First-principles data

## UCu5Sn (P63/mmc)
r²SCAN results
states at the Fermi level: 0.47 per eV per atom

## AlNO$_2$Zr (#194)
HSE results
calculated least direct gap: 3.57 eV
calculated band gap with spin-orbit coupling: 3.55 eV
density: 5.08 g/cm³
energy above competing phases: 199 meV/atom

## H$_{34}$Si$_{34}$N$_{32}$ glass (2.326 g/cm3)
r2SCAN with HSE06's shift results
remark: a learned potential made the glass; this method failed a lab check: refractive index
refractive index at 633 nm: 1.982

## Al$_2$AsGa$_3$Sb$_4$ (#44), +0.75% uniaxial strain along [010]
GGA-PBEsol results
lowest optical phonon at the zone centre (negative if imaginary): 44.67 cm⁻¹

## Ga$_3$Pd$_{12}$Sn (#123), Sn-119 Mossbauer data
r²SCAN results
isomer shift against CaSnO3 or SnO2 (Sn): 1.66 mm/s
quadrupole splitting (Sn): -0.07 mm/s
field gradient Vzz (Sn): 0.80 ×10²¹ V/m²
field gradient's asymmetry (Sn): 0.00

## BaCO$_3$(101)/CuCl(110) heterointerface
r2SCAN+rVV10 with HSE06 band edges results
valence offset (film less substrate): -1.39 eV
conduction offset (film less substrate): 2.51 eV

## CeSe2Br2 (C2/m, no. 12), T = 300 K
r2SCAN+rVV10 results
frequency below which heat is carried (50%): 22 cm-1
frequency below which heat is carried (90%): 85 cm-1

## Al$_9$CuRu$_2$ (#164)
HSE12s results
density of states within about 0.4 eV of the Fermi level: 0.270 states/eV per atom

## NiSbY$_4$ (#11)
r²SCAN results
resistivity times mean free path along worst axis: 45.0 ×10⁻¹⁶ Ω m²
spin polarisation of current: 20 %

## MnN$_3$SrZr (#11)
r²SCAN results
field gradient Vzz (Sr): -6.80 ×10²¹ V/m²
field gradient's asymmetry (Sr): 0.58
quadrupole coupling size (Sr): 50.1 MHz
highest NQR line (Sr): 8.12 MHz
field gradient Vzz (Mn): 6.22 ×10²¹ V/m²
field gradient's asymmetry (Mn): 0.08

## Ru(0001)/Al$_2$O$_3$(11−20) (corundum structure) interface
r2SCAN+rVV10 results
remark: this method failed a lab check: a work of adhesion's change between two substrates
work of separation: 1.74 J/m²
work of adhesion (at most twice the metal's surface energy): 1.74 J/m²
contact angle: 118 degrees

## ordered Sn$_{0.5}$Ge$_{0.25}$Si$_{0.25}$ (#122)
r²SCAN results
mean electronic permittivity: 17.81